DFT results

Calculations on brookite TiO2 (space group Pbca) with r²SCAN yield a unit cell volume (24 atoms) of 257.3 Å³.
With PBEsol, we obtain for tetragonal CaTiIr2 (space group P4/mmm) a unit cell volume (4 atoms) of 66.82 Å³.
With MACE-MPA-0 (machine-learned potential), we obtain for orthorhombic Sn3Ge3Si4 (space group Imm2) a unit cell volume of 504.2 Å³, a number of formula units Z of 2 and a volume per atom of 25.21 Å³.
Calculations on cubic Ag2Sb (space group Fm-3m) with BEEF-vdW yield a unit cell volume (12 atoms) of 296.8 Å³.